With DFT-r2SCAN, we obtain for hexagonal calcium monophosphide (CaP) [P6̄2m, #189] a magnetic moment of 0.00 μB/formula unit.
Calculations on rhombohedral Li₂CrSe₂Br [R3̄m, #166] with r²SCAN+rVV10 (remark: the magnetic order is undecided) yield a magnetic moment of 3.0 μB/formula unit.